Computed values

| crystal | space group | theory | result |
|---|---|---|---|
| Hf3Nb3Sn2 | R32 | r²SCAN | states at Fermi level with spin-orbit coupling 1.27 per eV per atom |
| La$_{4}$InBiN | No. 63 | r²SCAN+rVV10 | states at Fermi level with spin-orbit coupling 0.74 per eV per atom |
| ScTiW$_{2}$C$_{3}$ | No. 8 | r²SCAN | states at Fermi level with spin-orbit coupling 0.38 per eV per atom; cohesive energy with spin-orbit coupling 7.18 eV/atom |
| Sc$_{2}$TaCo$_{3}$ | No. 65 | r²SCAN | states at Fermi level with spin-orbit coupling 0.33 per eV per atom; cohesive energy with spin-orbit coupling 5.21 eV/atom |
| BaPd$_{4}$SnP$_{2}$ | No. 123 | r²SCAN | states at Fermi level with spin-orbit coupling 0.58 per eV per atom |
| Sr2UNpN6 | C2/m | r²SCAN | states at Fermi level with spin-orbit coupling 0.36 per eV per atom |
| ordered NbTe$_{1.5}$S$_{0.5}$ | No. 156 | r²SCAN+rVV10 | states at Fermi level with spin-orbit coupling 0.49 per eV per atom |
| Y$_{3}$Ag$_{4}$Sn$_{2}$Si$_{2}$ | No. 71 | r²SCAN | states at Fermi level with spin-orbit coupling 0.23 per eV per atom |
| Ba$_{2}$GaSn$_{6}$ | No. 225 | r²SCAN | states at Fermi level with spin-orbit coupling 0.40 per eV per atom |
| Y$_{6}$Co$_{2}$Bi | No. 71 | r²SCAN | states at Fermi level with spin-orbit coupling 0.55 per eV per atom |
| HfRhAl$_{5}$ | No. 123 | r²SCAN | states at Fermi level with spin-orbit coupling 0.29 per eV per atom; cohesive energy with spin-orbit coupling 4.80 eV/atom |
| La2Rh3IrGe4 | P-4m2 | r²SCAN | states at Fermi level with spin-orbit coupling 0.60 per eV per atom |
| La$_{2}$IrZn$_{3}$Ge$_{4}$ | No. 115 | r²SCAN | states at Fermi level with spin-orbit coupling 0.46 per eV per atom |
| YAu$_{4}$Si$_{2}$ | No. 65 | r²SCAN | states at Fermi level with spin-orbit coupling 0.28 per eV per atom |
| Pd$_{3}$Pt$_{2}$Cu | No. 123 | r²SCAN | states at Fermi level with spin-orbit coupling 1.33 per eV per atom |
| Li$_{3}$Pu$_{3}$SnS$_{8}$ | No. 166 | r²SCAN | states at Fermi level with spin-orbit coupling 0.27 per eV per atom |
| La$_{2}$Au$_{4}$Ge$_{3}$Sb | No. 115 | r²SCAN | states at Fermi level with spin-orbit coupling 0.43 per eV per atom |
| Pd$_{5}$Te$_{2}$ | No. 12 | r²SCAN | states at Fermi level with spin-orbit coupling 0.53 per eV per atom |
| YPtCuAl$_{2}$ | No. 107 | r²SCAN | states at Fermi level with spin-orbit coupling 0.51 per eV per atom; cohesive energy with spin-orbit coupling 4.88 eV/atom |
| ScPd$_{6}$Au$_{2}$ | No. 136 | r²SCAN | states at Fermi level with spin-orbit coupling 0.47 per eV per atom |
| Ti$_{3}$Pt$_{4}$In | No. 51 | r²SCAN | states at Fermi level with spin-orbit coupling 0.66 per eV per atom |
| MnSbTe$_{3}$ | No. 62 | r²SCAN+rVV10 | states at Fermi level with spin-orbit coupling 0.26 per eV per atom |
| Sc4Zr3TaN8 | R-3m | r²SCAN | states at Fermi level with spin-orbit coupling 0.26 per eV per atom; cohesive energy with spin-orbit coupling 6.91 eV/atom |
| La$_{5}$Pb$_{3}$I | No. 193 | r²SCAN | states at Fermi level with spin-orbit coupling 0.46 per eV per atom |
| BaCo$_{4}$Sn$_{12}$ | No. 204 | r²SCAN | states at Fermi level with spin-orbit coupling 0.48 per eV per atom |
| Sc$_{5}$Co$_{2}$Ir | No. 140 | r²SCAN | states at Fermi level with spin-orbit coupling 0.64 per eV per atom; cohesive energy with spin-orbit coupling 4.89 eV/atom |
| YTiTaIr2 | I-4m2 | r²SCAN | states at Fermi level with spin-orbit coupling 0.69 per eV per atom; cohesive energy with spin-orbit coupling 6.64 eV/atom |
| Cs$_{3}$KHg$_{2}$F$_{9}$ | No. 164 | r²SCAN | states at Fermi level with spin-orbit coupling 0.20 per eV per atom |
| Ta$_{2}$Ru$_{3}$In | No. 123 | r²SCAN | states at Fermi level with spin-orbit coupling 0.51 per eV per atom |
| LiAu5 | Cmmm | r²SCAN | states at Fermi level with spin-orbit coupling 0.25 per eV per atom |
| MoIBr$_{3}$ | No. 12 | r²SCAN+U+rVV10 | states at Fermi level with spin-orbit coupling 0.53 per eV per atom |
| HfAuAl | No. 189 | r²SCAN | states at Fermi level with spin-orbit coupling 0.31 per eV per atom |